DFT results

Compound & Symmetry & System & Theory & Result \\
\hline
CaRh3 & No. 12 & (0 0 1) face & the study of adsorption in HSE06+D4 (starting from r2SCAN's structures) & H* adsorption energy ΔE_ads (hybrid DFT, HSE06+D4) -0.81 eV \\
trirutile cobalt antimonate & - & - & BEEF-vdW & enthalpy of formation -1.23 eV/atom \\